Calculated properties

Task: estimate the r2SCAN result for rhombohedral Sc8CO3N3 (R-3m).
Answer: interband ε2 (0.5 eV) 40, interband ε2 (0.75 eV) 7.8, interband ε2 (1 eV) 5.5, interband ε2 (1.25 eV) 9.0, interband ε2 (1.5 eV) 7.4 and interband ε2 (2 eV) 4.9

Task: estimate the r2SCAN+U result for cubic Mn2Cm2O7 (Fd-3m).
Answer: interband ε2 (0.5 eV) 3.6, interband ε2 (0.75 eV) 3.2, interband ε2 (1 eV) 5.6, interband ε2 (1.25 eV) 4.9, interband ε2 (1.5 eV) 5.2 and interband ε2 (2 eV) 4.4

Q: What does r2SCAN give for rhombohedral BaMgAu4In2 (R-3m)?
A: The interband ε2 (3 eV) is 7.3 and the interband ε2 (5 eV) is 4.0.

Task: estimate the r2SCAN result for orthorhombic Y4Ni3Si (Pmm2).
Answer: interband ε2 (3 eV) 10 and interband ε2 (5 eV) 5.9

Task: estimate the r2SCAN result for tetragonal MoFe2Rh5 (I4/mmm).
Answer: interband ε2 (0.5 eV) 87, interband ε2 (0.75 eV) 70, interband ε2 (1 eV) 92, interband ε2 (1.25 eV) 82, interband ε2 (1.5 eV) 67 and interband ε2 (2 eV) 55

Q: What does r2SCAN give for tetragonal Hf2PdZn (P4/mmm)?
A: The interband ε2 (0.5 eV) is 45, the interband ε2 (0.75 eV) is 36, the interband ε2 (1 eV) is 37, the interband ε2 (1.25 eV) is 30, the interband ε2 (1.5 eV) is 27 and the interband ε2 (2 eV) is 20.

Task: estimate the r2SCAN result for tetragonal CaNiCuGe2 (I-4m2).
Answer: interband ε2 (0.5 eV) 36, interband ε2 (0.75 eV) 24, interband ε2 (1 eV) 15, interband ε2 (1.25 eV) 11, interband ε2 (1.5 eV) 9.3 and interband ε2 (2 eV) 5.3

Task: estimate the r2SCAN result for AgZn4Al5 (C2/m).
Answer: interband ε2 (3 eV) 11 and interband ε2 (5 eV) 1.7

Task: estimate the r2SCAN result for orthorhombic Ca2Rh5Sn4 (Fmmm).
Answer: interband ε2 (0.5 eV) 65, interband ε2 (0.75 eV) 55, interband ε2 (1 eV) 31, interband ε2 (1.25 eV) 20, interband ε2 (1.5 eV) 20 and interband ε2 (2 eV) 12

Q: What does r2SCAN give for orthorhombic Sc4ZrN5 (Immm)?
A: The interband ε2 (3 eV) is 5.1 and the interband ε2 (5 eV) is 6.1.

Q: What does r2SCAN give for Ti2Cu2GeSiAs2 (P-4m2)?
A: The interband ε2 (3 eV) is 18 and the interband ε2 (5 eV) is 12.

Q: What does r2SCAN give for La4NiPt2 (C2/m)?
A: The interband ε2 (0.5 eV) is 61, the interband ε2 (0.75 eV) is 50, the interband ε2 (1 eV) is 35, the interband ε2 (1.25 eV) is 26, the interband ε2 (1.5 eV) is 20 and the interband ε2 (2 eV) is 16.

Q: What does r2SCAN give for monoclinic Hf3ZnN (C2/m)?
A: The interband ε2 (0.5 eV) is 48, the interband ε2 (0.75 eV) is 35, the interband ε2 (1 eV) is 30, the interband ε2 (1.25 eV) is 27, the interband ε2 (1.5 eV) is 22 and the interband ε2 (2 eV) is 21.

Q: What does r2SCAN give for hexagonal HfCo6Ge6 (P6/mmm)?
A: The interband ε2 (3 eV) is 14 and the interband ε2 (5 eV) is 15.

Task: estimate the r2SCAN result for tetragonal HfRh4Zn2Al (P4/mmm).
Answer: interband ε2 (0.5 eV) 28, interband ε2 (0.75 eV) 26, interband ε2 (1 eV) 25, interband ε2 (1.25 eV) 23, interband ε2 (1.5 eV) 24 and interband ε2 (2 eV) 18

Task: estimate the r2SCAN result for orthorhombic PrNiGe (Pnma).
Answer: interband ε2 (3 eV) 15 and interband ε2 (5 eV) 9.7

Task: estimate the r2SCAN result for rhombohedral Ti2Pd3Cu3 (R32).
Answer: interband ε2 (3 eV) 21 and interband ε2 (5 eV) 7.9

Task: estimate the r2SCAN result for rhombohedral Rh4Zn3Ge (R-3m).
Answer: interband ε2 (3 eV) 12 and interband ε2 (5 eV) 4.5

Q: What does r2SCAN give for trigonal ZrPdCuAl (P-3m1)?
A: The interband ε2 (3 eV) is 17 and the interband ε2 (5 eV) is 8.9.

Task: estimate the r2SCAN result for tetragonal La2Rh4AuSn3 (P-4m2).
Answer: interband ε2 (3 eV) 9.6 and interband ε2 (5 eV) 6.2

Task: estimate the r2SCAN result for Ba2RhAu (P21/m).
Answer: interband ε2 (0.5 eV) 29, interband ε2 (0.75 eV) 23, interband ε2 (1 eV) 24, interband ε2 (1.25 eV) 23, interband ε2 (1.5 eV) 22 and interband ε2 (2 eV) 17

Q: What does r2SCAN give for hexagonal Y3ZnGa3Ge2 (P-62m)?
A: The interband ε2 (3 eV) is 23 and the interband ε2 (5 eV) is 6.2.

Task: estimate the r2SCAN result for orthorhombic Nb3Rh3Pd2 (Pmmm).
Answer: interband ε2 (3 eV) 20 and interband ε2 (5 eV) 10

Q: What does r2SCAN give for rhombohedral Mg2Ir3Sn (R-3m)?
A: The interband ε2 (3 eV) is 11 and the interband ε2 (5 eV) is 5.9.

Q: What does r2SCAN give for orthorhombic Ca3Mg2Al9 (Immm)?
A: The interband ε2 (3 eV) is 16 and the interband ε2 (5 eV) is 3.5.

Task: estimate the r2SCAN result for orthorhombic SrIrZn (Imma).
Answer: interband ε2 (0.5 eV) 67, interband ε2 (0.75 eV) 55, interband ε2 (1 eV) 30, interband ε2 (1.25 eV) 26, interband ε2 (1.5 eV) 23 and interband ε2 (2 eV) 17

Q: What does r2SCAN give for tetragonal Ca5InSn4 (P4/mmm)?
A: The interband ε2 (3 eV) is 9.1 and the interband ε2 (5 eV) is 6.7.

Task: estimate the r2SCAN result for cubic Sc2RuAg (Fm-3m).
Answer: interband ε2 (0.5 eV) 12, interband ε2 (0.75 eV) 25, interband ε2 (1 eV) 36, interband ε2 (1.25 eV) 40, interband ε2 (1.5 eV) 20 and interband ε2 (2 eV) 14

Q: What does r2SCAN give for rhombohedral ordered BaPt3In0.5Al0.5 (R-3m)?
A: The interband ε2 (0.5 eV) is 49, the interband ε2 (0.75 eV) is 32, the interband ε2 (1 eV) is 37, the interband ε2 (1.25 eV) is 27, the interband ε2 (1.5 eV) is 29 and the interband ε2 (2 eV) is 17.

Task: estimate the r2SCAN result for RhIrGaAl (F-43m).
Answer: interband ε2 (0.5 eV) 22, interband ε2 (0.75 eV) 25, interband ε2 (1 eV) 24, interband ε2 (1.25 eV) 22, interband ε2 (1.5 eV) 19 and interband ε2 (2 eV) 14

Q: What does r2SCAN give for Ba3Ag8Zn3 (Immm)?
A: The interband ε2 (0.5 eV) is 77, the interband ε2 (0.75 eV) is 55, the interband ε2 (1 eV) is 38, the interband ε2 (1.25 eV) is 29, the interband ε2 (1.5 eV) is 22 and the interband ε2 (2 eV) is 14.

Task: estimate the r2SCAN result for tetragonal Ca2PdAu (P4/mmm).
Answer: interband ε2 (3 eV) 4.8 and interband ε2 (5 eV) 4.5